Calculations on RbBaP (F-43m, no. 216) with DFT-HSE06 yield a cell volume (Z = 4) of 470.9 Å³. Calculations on InGaO3 (R-3c, no. 167) with DFT-PBE yield a cell volume (hexagonal axes, 30 atoms) of 337.3 Å³. Calculations on CoAgCu2Al6 (P3m1, no. 156) with PET-OMAD-S (machine-learned potential) yield a cell volume of 148.3 Å³ and a number of formula units Z of 1. Calculations on ZrOTe (F-43m, no. 216) with SCAN yield a cell volume (Z = 4) of 255.1 Å³. Calculations on Pb2BiI (R-3m, no. 166) with DFT (LDA) yield a cell volume (hexagonal axes, 12 atoms) of 415.1 Å³ and a volume per atom of 34.59 Å³. Calculations on Re3Ga (Pm-3n) with r2SCAN+SOC yield a cell volume of 116.8 Å³ and a number of atoms in the cell of 8. Calculations on Sr3Rh2Sb3 (Cmcm, no. 63) with r2SCAN+rVV10 yield a cell volume (Z = 4) of 841.3 Å³. Calculations on Ba2Hg(BO3)2 (Aea2, no. 41) with r2SCAN0 yield a cell volume of 766.9 Å³, a number of atoms in the cell of 44 and a volume per atom of 17.43 Å³.